Simulation summary

Formula & Space group & Case & Functional & Remark & Result \\
\hline
Ca2La4Sn2PN & I4/mmm & - & HSE & - & wavenumber of the lowest-lying optical phonon at the Brillouin zone centre (negative if imaginary) -25.86 1/cm \\
Fe$_7$ZnAl$_4$ & P$\bar{3}$m1, #164 & - & r²SCAN & - & d$_{NN}$(Fe–Fe) 2.42 Å; NN Fe–Al separation 2.48 Å; NN Fe–Zn separation 2.51 Å \\
CaAsP$_2$ & P$\bar{1}$, #2 & - & r²SCAN & - & ρ 3.44 g/cm3; formation energy ΔE$_{cp}$ relative to the most competing phases 39 meV/atom; cohesive energy 3.62 eV per atom; N(E$_F$) 0.02 per eV per atom \\
CaB$_4$O$_6$F$_2$ & P$\bar{1}$, #2 & - & r²SCAN & - & high-frequency dielectric constant 2.24; vibrational part of the static dielectric constant 2.88; refractive index n 1.50; birefringence δ 0.121; reflectivity below the band gap 0.040; electronic polarisability 10.7 Å³ per formula unit \\
pyrite-type ZnS$_2$ & - & at a temperature of 300 K & r²SCAN & - & median heat-carrier MFP 60 nm; median speed of heat-carrying phonons 3.3 km s⁻¹; median phonon lifetime (heat-carrying modes) 12 ps \\
Al$_3$InP$_2$AsSb & P1, #1 & - & r²SCAN & doubtful & effective mass of electrons 0.27 mₑ \\
Li2MgBr4 & Cmmm & - & r²SCAN & - & total (electronic + ionic) dielectric constant 10 \\
Bi$_2$Pd(SeO$_3$)$_4$ & P2$_1$/c, #14 & - & r²SCAN & - & m$_e$* at 4° from c 3.8 mₑ; electron effective mass along [010] 4.8 mₑ \\
Zn$_2$HfO$_4$ & C2/m, #12 & start: r²SCAN & GW (G₀W₀@r²SCAN) & - & calculated energy band gap 5.1 eV \\
HfSn$_2$O$_6$ & P$\bar{3}$1m, #162 & +2.4% uniaxial deformation along [0001], cell otherwise fixed & GGA-PBEsol & - & total (electronic + ionic) dielectric constant 19 \\
SrPdH$_4$ & Immm, #71 & - & r²SCAN & - & total (electronic + ionic) dielectric constant 11 \\
C$_{18}$H$_{20}$CuN$_4$O$_6$ (010) surface & P$\bar{1}$, #2 & top layer H, then O (out of COH), N, H, C, CH (out of COH), CH, C and C, from the bulk band edges & r²SCAN+rVV10 & - & VBM depth below vacuum 4.9 eV \\
TmAgSe$_2$ & P2$_1$2$_1$2$_1$, #19 & H interstitial, defect formation energy minimized over growth conditions & r²SCAN with HSE06 band edges & - & energy of defect formation with the Fermi level at the gap centre 1.77 eV \\
Ba$_2$Sr$_2$P$_2$O & I4/mmm, #139 & at a temperature of 300 K & r²SCAN+rVV10 & - & median heat-carrier MFP 16 nm; median speed of heat-carrying phonons 2.3 km s⁻¹; median phonon lifetime (heat-carrying modes) 7.0 ps \\
N$_2$S$_3$O$_5$ & P2$_1$/c, #14 & - & r²SCAN+rVV10 & - & energy above hull (E$_{hull}$) 207 meV/atom; cohesive energy 3.91 eV per atom; ρ 2.44 g/cm3 \\
La$_2$AlIrO$_6$ & P2$_1$/c, #14 & - & GGA-PBEsol & - & formation energy -2.7 eV per atom \\